DFT results

Formula	Space group	Functional	Remark	Result
CsCaBi	P4/nmm	r2SCAN+rVV10	-	unit cell volume 266.6 Å³; number of formula units Z 2; volume per atom 44.43 Å³
LiReO4	I41cd	hybrid DFT (HSE06)	-	unit cell volume (Z = 16) 1457 Å³; volume per atom 15.17 Å³
Cs2CuMnF6	P42/mnm	r2SCAN+U	-	unit cell volume 318.4 Å³; number of formula units Z 2
Cr2Ge3O12	C2/c	r2SCAN+rVV10	-	unit cell volume (68 atoms) 663.7 Å³
langasite-type Ca3Ga3TaSi2O14	-	rVV10	-	unit cell volume 292.3 Å³; number of formula units Z 1
AuAsS	Pca21	rev-vdW-DF2	-	unit cell volume 265.1 Å³; number of formula units Z 4; volume per atom 22.09 Å³
Li2VF4	Imma	r2SCAN+U	-	unit cell volume (Z = 4) 296.5 Å³
V2Co	I4/mcm	DFT-PBEsol	-	unit cell volume 146.4 Å³; number of formula units Z 4; volume per atom 12.20 Å³
LiMnSe2	I-42d	DFT (r2SCAN)	-	unit cell volume 381.0 Å³; number of atoms in the cell 16
TiAu2Al	P63/mmc	PET-OMat-S (machine-learned potential)	-	unit cell volume (Z = 2) 140.9 Å³
ordered In0.25Ga0.25Al0.5N	P3m1	PET-OMat-S (machine-learned potential)	-	unit cell volume (8 atoms) 97.59 Å³
ordered W3Se1.5S0.5	Amm2	rVV10	-	unit cell volume 366.3 Å³; number of atoms in the cell 20; volume per atom 18.32 Å³
HfRu5N6	P-6m2	DFT (r2SCAN)	-	unit cell volume 161.9 Å³; number of atoms in the cell 12; volume per atom 13.49 Å³
Ti3MoN2	Imma	HSE12+SOC	-	unit cell volume 286.8 Å³; number of formula units Z 4; volume per atom 11.95 Å³
ordered Sn0.125Si0.875	Cm	DFT-PBEsol	-	unit cell volume (16 atoms) 345.1 Å³; volume per atom 21.57 Å³
PuRh3	Pm-3m	DFT (r2SCAN)	-	unit cell volume (Z = 1) 62.54 Å³
GeBr3Cl	P63mc	rev-vdW-DF2	-	unit cell volume 335.9 Å³; number of atoms in the cell 10
Lu2Ge2O7	P43212	r2SCAN+D3(BJ)-ATM	-	unit cell volume (Z = 4) 550.2 Å³
Rh5Al3	Cmmm	hybrid DFT (HSE06)	-	unit cell volume 213.9 Å³; number of atoms in the cell 16; volume per atom 13.37 Å³
Li2TiN2	I41/acd	DFT (r2SCAN)	-	unit cell volume 1758 Å³; number of formula units Z 32
Ba4Zr3SnO12	P4/mmm	MACE-MPA-0 (machine-learned potential)	-	unit cell volume (Z = 1) 305.0 Å³
V-phase Sc2AlSi2	-	SCAN+rVV10	-	unit cell volume 172.2 Å³; number of atoms in the cell 10
NiAl4	R-3m	EAM (force field)	doubtful: it relaxed to a cell whose proportions differ from the given one's by over 8%	unit cell volume (hexagonal axes, Z = 3) 234.1 Å³
K2Na2ThO4	C2/m	DFT (r2SCAN)	-	unit cell volume (18 atoms) 334.4 Å³
TaNbN	P4/nmm	DFT (LDA)	-	unit cell volume (Z = 2) 75.90 Å³; volume per atom 12.65 Å³
HfZrTi2As2	I4mm	DFT (r2SCAN)	-	unit cell volume 209.6 Å³; number of formula units Z 2
CaBiSe2Br	C2/m	DFT (r2SCAN)	-	unit cell volume 614.0 Å³; number of formula units Z 4
Pd3NiSn2Sb6	R-3	MACE-MPA-0 (machine-learned potential)	-	unit cell volume (hexagonal axes) 827.6 Å³; number of formula units Z 3; volume per atom 22.99 Å³
ZrTa3Si4Te4	I4mm	SCAN+rVV10	-	unit cell volume (24 atoms) 510.7 Å³
MgNi	P4/mmm	HISS	-	unit cell volume 27.16 Å³; number of formula units Z 1; volume per atom 13.58 Å³
NpSnCl5	P21/m	r2SCAN+rVV10	-	unit cell volume (14 atoms) 388.2 Å³
MnZn3	Pm-3m	DFT (r2SCAN)	not the ground state; doubtful	unit cell volume 55.71 Å³; number of atoms in the cell 4